| crystal | symmetry | method | result |
|---|---|---|---|
| rhombohedral Ag₃Bi₃SnS₈ | #166 | r2SCAN | field gradient Vzz (Sn) -0.38 ×10²¹ V/m²; field gradient's asymmetry (Sn) 0.00 |
| GeSiON2 | Cm | r2SCAN | field gradient Vzz (Ge) 1.85 ×10²¹ V/m²; field gradient's asymmetry (Ge) 0.72; quadrupole coupling size (Ge) 8.77 MHz; highest NQR line (Ge) 1.40 MHz; field gradient Vzz (Si) 0.77 ×10²¹ V/m²; field gradient's asymmetry (Si) 0.96 |
| hexagonal LaY₅In₃ | #193 | r2SCAN | field gradient Vzz (La) 7.44 ×10²¹ V/m²; field gradient's asymmetry (La) 0.00; quadrupole coupling size (La) 37.0 MHz; highest NQR line (La) 7.94 MHz; field gradient Vzz (In) 2.74 ×10²¹ V/m²; field gradient's asymmetry (In) 0.84 |
| tetragonal BaMnZnP | #129 | r2SCAN+rVV10 | field gradient Vzz (Ba) -10.4 ×10²¹ V/m²; field gradient's asymmetry (Ba) 0.00; quadrupole coupling size (Ba) 59.2 MHz; highest NQR line (Ba) 29.6 MHz; field gradient Vzz (Mn) 1.57 ×10²¹ V/m²; field gradient's asymmetry (Mn) 0.00 |
| monoclinic Rb₄ThMo₄O₁₆ | #15 | r2SCAN | field gradient Vzz (Th) -36.7 ×10²¹ V/m²; field gradient's asymmetry (Th) 0.48; quadrupole coupling size (Th) 2763 MHz; highest NQR line (Th) 796 MHz |
| tetragonal Ni₅RhZn₄ | #123 | r2SCAN | field gradient Vzz (Rh) -1.65 ×10²¹ V/m²; field gradient's asymmetry (Rh) 0.00 |
| tetragonal Y₃Ir₂Zn | #123 | r2SCAN | field gradient Vzz (Zn) 3.03 ×10²¹ V/m²; field gradient's asymmetry (Zn) 0.00; quadrupole coupling size (Zn) 8.93 MHz; highest NQR line (Zn) 2.68 MHz |
| orthorhombic Ba₂BiSnTe₅ | #36 | r2SCAN+rVV10 | field gradient Vzz (Bi) -19.8 ×10²¹ V/m²; field gradient's asymmetry (Bi) 0.45; quadrupole coupling size (Bi) 202 MHz; highest NQR line (Bi) 33.1 MHz; field gradient Vzz (Sn) -9.02 ×10²¹ V/m²; field gradient's asymmetry (Sn) 0.90 |
| Zr2Ni2GaBi | I-42d | r2SCAN | field gradient Vzz (Bi) 8.43 ×10²¹ V/m²; field gradient's asymmetry (Bi) 0.00; quadrupole coupling size (Bi) 86.0 MHz; highest NQR line (Bi) 14.3 MHz |
| orthorhombic Na₃NpO₄(OH)₂ | #43 | r2SCAN | field gradient Vzz (Np) -65.1 ×10²¹ V/m²; field gradient's asymmetry (Np) 0.29; field gradient Vzz (H) 3.97 ×10²¹ V/m²; field gradient's asymmetry (H) 0.03; quadrupole coupling size (H) 0.274 MHz; highest NQR line (H) 0.208 MHz |
| Ca2Ni3AgAs4 | P-4m2 | r2SCAN | field gradient Vzz (Ca) 0.56 ×10²¹ V/m²; field gradient's asymmetry (Ca) 0.49; quadrupole coupling size (Ca) 0.551 MHz; highest NQR line (Ca) 0.115 MHz; field gradient Vzz (Ag) 0.23 ×10²¹ V/m²; field gradient's asymmetry (Ag) 0.00 |
| monoclinic LaAl₃AmO₇ | #4 | r2SCAN | field gradient Vzz (La) -16.2 ×10²¹ V/m²; field gradient's asymmetry (La) 0.17; quadrupole coupling size (La) 80.5 MHz; highest NQR line (La) 17.2 MHz |
| trigonal RbVSbI₆ | #149 | r2SCAN+U+rVV10 | field gradient Vzz (I) 31.4 ×10²¹ V/m²; field gradient's asymmetry (I) 0.99; quadrupole coupling size (I) 523 MHz; highest NQR line (I) 139 MHz |
| monoclinic AcInO₂Se | #11 | r2SCAN | field gradient Vzz (In) -11.1 ×10²¹ V/m²; field gradient's asymmetry (In) 0.76; quadrupole coupling size (In) 207 MHz; highest NQR line (In) 32.8 MHz; field gradient Vzz (Ac) 17.2 ×10²¹ V/m²; field gradient's asymmetry (Ac) 0.42 |
| monoclinic NbTe₄Br | #15 | r2SCAN+rVV10 | field gradient Vzz (Nb) 4.60 ×10²¹ V/m²; field gradient's asymmetry (Nb) 0.11; quadrupole coupling size (Nb) 35.6 MHz; highest NQR line (Nb) 5.93 MHz; field gradient Vzz (Br) -21.5 ×10²¹ V/m²; field gradient's asymmetry (Br) 0.09 |
| C3H6AuIN2S | P21/c | r2SCAN+rVV10 | field gradient Vzz (S) 19.8 ×10²¹ V/m²; field gradient's asymmetry (S) 0.44; quadrupole coupling size (S) 33.2 MHz; highest NQR line (S) 17.1 MHz; field gradient Vzz (I) 56.0 ×10²¹ V/m²; field gradient's asymmetry (I) 0.05 |
| tetragonal HfRuPdGa | #119 | r2SCAN | field gradient Vzz (Hf) -1.94 ×10²¹ V/m²; field gradient's asymmetry (Hf) 0.00; quadrupole coupling size (Hf) 158 MHz; highest NQR line (Hf) 33.8 MHz; field gradient Vzz (Ru) 2.53 ×10²¹ V/m²; field gradient's asymmetry (Ru) 0.00 |
| Rb2Pb2Ge2O7 | P-3m1 | r2SCAN | field gradient Vzz (Ge) 9.11 ×10²¹ V/m²; field gradient's asymmetry (Ge) 0.00; quadrupole coupling size (Ge) 43.2 MHz; highest NQR line (Ge) 7.20 MHz |
| tetragonal RuAgZn₂ | #123 | r2SCAN | field gradient Vzz (Zn) 5.87 ×10²¹ V/m²; field gradient's asymmetry (Zn) 0.38; quadrupole coupling size (Zn) 17.3 MHz; highest NQR line (Zn) 5.06 MHz |
| CsDyZnSe3 | Cmcm | r2SCAN+rVV10 | field gradient Vzz (Cs) 5.66 ×10²¹ V/m²; field gradient's asymmetry (Cs) 0.45; quadrupole coupling size (Cs) 0.470 MHz; highest NQR line (Cs) 0.099 MHz; field gradient Vzz (Zn) -3.77 ×10²¹ V/m²; field gradient's asymmetry (Zn) 0.20 |
| orthorhombic Ce₃YN₄ | #65 | r2SCAN | field gradient Vzz (Y) 0.49 ×10²¹ V/m²; field gradient's asymmetry (Y) 0.98 |
| orthorhombic Li₂Sn | #63 | r2SCAN | field gradient Vzz (Li) -0.03 ×10²¹ V/m²; field gradient Vzz (Sn) -23.9 ×10²¹ V/m²; field gradient's asymmetry (Sn) 0.25 |
| Zr6SnTe | Pm-3 | r2SCAN | field gradient Vzz (Zr) 7.97 ×10²¹ V/m²; field gradient's asymmetry (Zr) 0.80; quadrupole coupling size (Zr) 33.9 MHz; highest NQR line (Zr) 9.27 MHz; field gradient Vzz (Sn) 0.00 ×10²¹ V/m²; field gradient Vzz (Te) 0.00 ×10²¹ V/m² |
| tetragonal BaGaSbF | #129 | r2SCAN+rVV10 | field gradient Vzz (Ba) 7.04 ×10²¹ V/m²; field gradient's asymmetry (Ba) 0.00; quadrupole coupling size (Ba) 40.2 MHz; highest NQR line (Ba) 20.1 MHz; field gradient Vzz (Ga) -1.95 ×10²¹ V/m²; field gradient's asymmetry (Ga) 0.00 |
| monoclinic Au₃InGaSn | #11 | r2SCAN | field gradient Vzz (In) 4.77 ×10²¹ V/m²; field gradient's asymmetry (In) 0.78; quadrupole coupling size (In) 89.0 MHz; highest NQR line (In) 14.1 MHz; field gradient Vzz (Ga) -3.05 ×10²¹ V/m²; field gradient's asymmetry (Ga) 0.68 |
| monoclinic Ac₂MnScS₆ | #14 | r2SCAN | field gradient Vzz (Mn) -2.10 ×10²¹ V/m²; field gradient's asymmetry (Mn) 0.86; quadrupole coupling size (Mn) 16.7 MHz; highest NQR line (Mn) 4.53 MHz; field gradient Vzz (Sc) -4.05 ×10²¹ V/m²; field gradient's asymmetry (Sc) 0.86 |
| triclinic CaNbO₄ | #2 | r2SCAN | field gradient Vzz (Ca) -1.74 ×10²¹ V/m²; field gradient's asymmetry (Ca) 0.79; quadrupole coupling size (Ca) 1.72 MHz; highest NQR line (Ca) 0.344 MHz; field gradient Vzz (Nb) 6.10 ×10²¹ V/m²; field gradient's asymmetry (Nb) 0.31 |
| orthorhombic Y₂AgGa | #38 | r2SCAN | field gradient Vzz (Ag) 10.7 ×10²¹ V/m²; field gradient's asymmetry (Ag) 0.04; field gradient Vzz (Ga) 6.68 ×10²¹ V/m²; field gradient's asymmetry (Ga) 0.08; quadrupole coupling size (Ga) 27.6 MHz; highest NQR line (Ga) 13.8 MHz |
| tetragonal Ba₂Ag₃ZnAl₄ | #115 | r2SCAN | field gradient Vzz (Ba) 2.12 ×10²¹ V/m²; field gradient's asymmetry (Ba) 0.30; quadrupole coupling size (Ba) 12.1 MHz; highest NQR line (Ba) 6.14 MHz; field gradient Vzz (Zn) -1.09 ×10²¹ V/m²; field gradient's asymmetry (Zn) 0.00 |
| monoclinic VRh₂Pt₈ | #12 | r2SCAN | field gradient Vzz (Rh) 1.45 ×10²¹ V/m² |
| orthorhombic AgZnGa₃ | #63 | r2SCAN | field gradient Vzz (Ag) 3.69 ×10²¹ V/m²; field gradient's asymmetry (Ag) 0.06; field gradient Vzz (Zn) 2.93 ×10²¹ V/m²; field gradient's asymmetry (Zn) 0.04; quadrupole coupling size (Zn) 8.65 MHz; highest NQR line (Zn) 2.59 MHz |
| monoclinic Sr₂CuNpO₆ | #12 | r2SCAN+U | field gradient Vzz (Sr) -3.15 ×10²¹ V/m²; field gradient's asymmetry (Sr) 0.17; quadrupole coupling size (Sr) 23.2 MHz; highest NQR line (Sr) 3.86 MHz; field gradient Vzz (Cu) -15.4 ×10²¹ V/m²; field gradient's asymmetry (Cu) 0.06 |